T2-MgAl2C2 (P-3m1) by DFT (r2SCAN) => electron mass (in the ab plane) 0.35 m_e, electron mass (along c) 0.47 m_e
Li₂SnF₆ (P4₂/mnm) by DFT (r2SCAN) => electron mass (in the ab plane) 0.82 m_e, electron mass (along c) 0.79 m_e